Calculated properties

* NbRh$_{2}$Pt$_{6}$ in P4$_{2}$/mnm: r2SCAN CIELAB lightness L* 84, CIELAB red-green coordinate a* 1, b* value -4, C* value in CIELAB color space 4
* Mg5Au2 in Ibam: r2SCAN CIELAB lightness L* 90, CIELAB red-green coordinate a* -2, b* value 0.00, C* value in CIELAB color space 2
* BiAlSbO$_{6}$ in P$\bar{3}$1c: r2SCAN CIELAB lightness L* 49, CIELAB red-green coordinate a* -10, b* value -5, C* value in CIELAB color space 11
* MgPd$_{3}$Ag in C2/c: r2SCAN CIELAB lightness L* 80, CIELAB red-green coordinate a* 1, b* value 4, C* value in CIELAB color space 4
* YAg$_{7}$Zn$_{5}$ in Imm2: r2SCAN CIELAB lightness L* 89, CIELAB red-green coordinate a* -1, b* value 9, C* value in CIELAB color space 9
* Sc$_{4}$MgIr$_{2}$Zn in R$\bar{3}$m: r2SCAN CIELAB lightness L* 68, CIELAB red-green coordinate a* 4, b* value 0.00, C* value in CIELAB color space 4
* LaZnGa$_{4}$ in P6/mmm: r2SCAN CIELAB lightness L* 86, CIELAB red-green coordinate a* 0.00, b* value 4, C* value in CIELAB color space 4
* Pd$_{2}$Zn in Pnma: r2SCAN CIELAB lightness L* 83, CIELAB red-green coordinate a* 0.00, b* value 5, C* value in CIELAB color space 5